Formula, Space group, System, Theory, Result
tetragonal YSc2GaC, P4/mmm, -, LDA, density of states within about 0.2 eV of the Fermi level 0.287 states/eV per atom
tetragonal Ba2Au3Ga4Sn, P-4m2, -, r2SCAN, states at the Fermi level 0.46 per eV per atom
TbMoO4F, P21/c, "(001) surface, ending in O over F (out of OF), O (out of OF) and Mo", r2SCAN, surface energy 0.66 J/m2
MnRhGe, Ima2, -, r2SCAN, states at the Fermi level per eV per atom of its element (Mn 3d) 0.33; states at the Fermi level per eV per atom of its element (Rh 4d) 0.43; states at the Fermi level per eV per atom of its element (Ge 4s) 0.038; states at the Fermi level per eV per atom of its element (Ge 4p) 0.23